Computed values

1. Ag3In(PO4)2 (C2/m): DFT-r2SCAN E_above_hull 5 meV/atom, atomization energy per atom 4.56 eV/atom, density 5.90 g cm⁻³
2. Rb2SeI2Cl4 (I4/m): DFT-HSE06 computed smallest valence-to-conduction band separation at the same k-point 2.34 eV, computed band gap including spin-orbit coupling 1.91 eV, computed direct gap E_g,dir with spin-orbit coupling included 2.12 eV